Calculated properties

r2SCAN gives Ti4W2Si3C3 (C2/c) a nearest-neighbour bond length d(W–C) of 2.06 Å, a nearest-neighbour bond length d(Ti–C) of 2.11 Å and a nearest-neighbour bond length d(W–Si) of 2.59 Å.
r2SCAN+U predicts that NpCoBa₂O₆ (Fm3̄m, no. 225) has an E_VBM − E_VBM(opposite spin) of 0.07 eV and an absolute difference between majority- and minority-spin CBM energies of 0.21 eV.
r2SCAN predicts that Pt₃MgY₂Si₄ (P4̄m2, no. 115) has a nearest-neighbour bond length d(Pt–Si) of 2.39 Å, a nearest-neighbour bond length d(Mg–Si) of 2.57 Å and a nearest-neighbour bond length d(Y–Si) of 3.12 Å.
r2SCAN predicts that Ba7Pd(BO3)6 (R-3) has a Ba 5p PDOS per atom integrated over occupied states of 5.9, an occupied Ba 5p band center relative to the valence band maximum of -10.38 eV, a Pd 4d PDOS per atom integrated over occupied states of 8.0, an occupied Pd 4d band center relative to the valence band maximum of -3.30 eV, a B 2p PDOS per atom integrated over occupied states of 1.1 and an occupied B 2p band center relative to the valence band maximum of -3.82 eV.
r2SCAN predicts that Sr2Ca5Ni2 (Cmce) has a total magnetic moment per atom of 0.00 μ_B/atom.
r2SCAN+U+rVV10 predicts that krautite MnHAsO₄·H₂O has a m*_h,a of 0.98 m₀.
r2SCAN+rVV10 gives Pnma titanium monosilicide (001) deposited on P4₂/mnm magnesium fluoride (110) a closest atomic contact across the interface of 2.05 Å and a dipole potential step across the interface of -0.15 eV.
r2SCAN+rVV10 gives Na2BaH4 (Cmcm) a m_e* along a of 0.42 m₀, a b-axis electron effective mass of 0.85 m₀ and an electron effective mass m_e* along the c direction of 5.4 m₀.
r2SCAN predicts that double perovskite TaLa₂NaO₆ (at 300 K) has a median mean free path of heat carriers of 27 nm, a median group velocity v_g of the heat carriers of 2.5 km s⁻¹ and a median τ of heat-carrying phonons of 9.3 ps.
r2SCAN gives Ca₅GeP₂ (Pnma, no. 62) a volumetric mass density of 2.64 g cm⁻³, an energy above the convex hull of competing phases of 50 meV/atom and a cohesive energy of the solid of 3.69 eV per atom.
PET-OMat-S (machine-learned potential) gives B19 TiPt (Pmma) a lowest zone-center optical phonon frequency (negative if imaginary) of 65.26 cm^-1.
HSE06 gives pyrochlore Sn₂Tm₂O₇ a κ_ph(300 K) along a from HSE06 Boltzmann transport calculations of 2.32 W/m-K, a lattice thermal conductivity κ_b at 300 K from HSE06 BTE calculations of 2.32 W/m-K, a c-axis lattice thermal conductivity at 300 K from the Boltzmann transport equation with HSE06 of 2.32 W/m-K, a Λ_50 at 300 K (phonon BTE, HSE06) of 17.1 nm, a κ_L,avg (300 K, isotopically pure, BTE, HSE06) of 2.33 W/m-K and a four-phonon scattering fraction for heat-carrying phonons at 300 K (BTE, HSE06) of 16.2 %.
HSE06+BSE predicts that SnTl₂F₂Cl₄ (C2/m, no. 12) (+1% biaxial strain in the (001) plane) has an electron–hole binding energy of the lowest direct excitonic state of 0.974 eV, an energy of the first bright exciton of 3.684 eV and an index of refraction at 589 nm (excitons included) of 2.123.
r2SCAN with spin–orbit coupling predicts that electron carriers in NbBiO₄ (C2/c, no. 15) has an absolute Seebeck coefficient S(T = 300 K) at doping level N = 1e+18 cm⁻³ of -650 μV/K, an absolute Seebeck coefficient S(T = 300 K) at doping level N = 1e+19 cm⁻³ of -452 μV/K, an absolute Seebeck coefficient S(T = 300 K) at doping level N = 1e+20 cm⁻³ of -258 μV/K and an absolute Seebeck coefficient S(T = 300 K) at doping level N = 1e+21 cm⁻³ of -94 μV/K.
r2SCAN predicts that Y2Cu3Zn (Cm) has a perceptual lightness L* of 83, a CIELAB red-green coordinate a* of 3, a CIE 1976 b* coordinate of 15 and a chroma in the CIE L*a*b* colour space of 16.
HSE06 gives RuHg₃F₆ (P3̄1m, no. 162) a calculated electronic band gap of 0.00 eV.
r2SCAN predicts that Ga₄AuPt₃Sr₂ (P4̄m2, no. 115) (remark: metallic, and in good metals electrons carry most of the heat) has a Pugh's ratio B/G of 4.72, a longitudinal wave speed c_L of 3.55 km s⁻¹, a transverse speed of sound of 1.44 km s⁻¹, an average sound velocity of 1.63 km s⁻¹, a Debye temperature of 179 K and an amorphous limit of the lattice thermal conductivity of 0.48 W/m-K.
r2SCAN+rVV10 predicts that Y₅AsSe₅ (C2/m, no. 12) has a position of the reflectivity dip of 670 nm and a minimum reflectance of the dip of 6 %.
r2SCAN gives a (101)-oriented surface of Ta₂MgO₆ (P4₂/mnm, no. 136) (outermost layer a half layer of Mg, subsurface O) a surface formation energy of 1.40 J m-2.
r2SCAN predicts that FeB-type TiSi (Pnma, no. 62) has a V/N of 14.8 Å^3/atom.
r2SCAN gives MnAlAs2 (P3m1) a formation energy per atom of -0.33 eV per atom.
HSE06 gives monoclinic NaN₃ a calculated electronic band gap of 5.35 eV.
r2SCAN+U predicts that TiMnO₃ (R3c, no. 161) has a volumetric mass density of 4.65 g cm⁻³ and an energy above the convex hull of competing phases of 37 meV/atom. Experimentally, it has a density of 4.68 g/cm³ (LiNbO3 structure (TiMnO3-II)).
r2SCAN+rVV10 with HSE06 band edges predicts that In on Sr's site in SrIn2S4 (Fddd) (site 16f at 0.12 0.37 0.12) has a (+1/0) donor level above the valence band of 1.47 eV, a (+1/0) donor level below the conduction band of 1.75 eV, a (0/-1) acceptor level above the valence band of 1.80 eV and a (0/-1) acceptor level below the conduction band of 1.41 eV.